Calculated properties

[r2SCAN+D3(BJ)] Hf5Se6Te4 in Cm: unit-cell volume (30 atoms) = 839.2 Å³